When orthorhombic PtPd2Se4 in Imma is calculated with r2SCAN meta-GGA, the volume per atom is 21 Å³/atom.